First-principles data

[AMSET without the carriers' screening of phonons (r2SCAN's bands fitted to HSE06's, with spin-orbit coupling)] Sn2SeS (Pmc21, #26), temperature: 900, bands: hse06, carriers: electrons, doping: 19: Seebeck coefficient calculated with AMSET at 900 K and an electron concentration of 10¹⁹ cm⁻³ = -354 μV/K